First-principles data

At the r2SCAN+U level, RbWF₆ (rubidium hexafluorotungstate(V)) (space group P1̄, triclinic) shows an electron effective mass at 16° from [11̄0] of 13 mₑ, an electron effective mass at 17° from [110] of 14 mₑ and an electron effective mass in a direction tilted 6 degrees from the perpendicular to the ab plane of 50 mₑ.
According to r2SCAN+rVV10, CdAu2Br4 (space group I-42m) has a me* (∥ ab) of 0.20 mₑ and an electron effective mass along [001] of 0.25 mₑ.
At the r2SCAN+rVV10 level, CdAt (space group P3̄m1, trigonal) shows a me* (∥ ab) of 0.15 mₑ and an electron effective mass along [001] of 0.11 mₑ.
According to r²SCAN, Sr₂PuO₄ (space group Pbam, orthorhombic) has an electron effective mass along [001] of 7.3 mₑ, an electron effective mass me* along the b direction of 25 mₑ and a me* along a of 36 mₑ.
According to r²SCAN, AgGaO(SO4) (space group C2/c) has a conduction-band effective mass at 3° from the c axis of 0.38 mₑ, an electron effective mass me* along the b direction of 0.39 mₑ and a conduction-band effective mass 3° off the bc-plane normal of 0.50 mₑ.
According to r²SCAN, Na4In3AsS8 (space group R-3m) has a me* (∥ ab) of 0.38 mₑ and an electron effective mass along [001] of 0.67 mₑ.
At the r²SCAN level, HgBeS₂ (space group Pmn2₁, orthorhombic) shows an electron effective mass me* along the b direction of 0.20 mₑ, an electron effective mass along [001] of 0.31 mₑ and a me* along a of 0.32 mₑ.
At the r2SCAN+rVV10 level, C₁₈H₁₆BrN (space group P1̄, triclinic) shows a conduction-band effective mass 13° off the bc-plane normal of 1.7 mₑ, a me* at 21° from b of 2.8 mₑ and a conduction-band effective mass at 15° from the c axis of 4.2 mₑ.